DFT-PBEsol predicts that Ca2Au [I4/mmm] has a volume of the conventional unit cell (Z = 2) of 170.3 Å³.